Simulation summary

rVV10 run on Mg2RuFeO6 (R3), 23% unlike-species pairs, R3 ordering (remark: doubtful: it includes the strain energy of another functional's geometry) finished: energy relative to the R3 order with 100% unlike pairs = 47.27 meV/atom